Calculated properties

| Crystal | Symmetry | Functional | Distance between the nearest strontium and gold atoms [Å] | Distance between the nearest strontium and indium atoms [Å] |
|---|---|---|---|---|
| Sr₈Au₂In | C2/m | r2SCAN | 3.24 | 3.54 |